Computed values

Formula & Space group & Functional & Remark & Result \\
\hline
non-crystalline ZnInSiHfOx (Zn:In:Si:Hf = 35:26:26:13) & - & r2SCAN+rVV10 & a learned potential made the glass & vibrational entropy at 300 K 2.41 k_B per atom; energy of zero-point motion 73.6 meV/atom \\
ordered VSnS2.5Se1.5 & Pm & PBEsol+DMFT & - & coefficient of the T-linear term in the electronic heat capacity 18.132 mJ/(mol K²) \\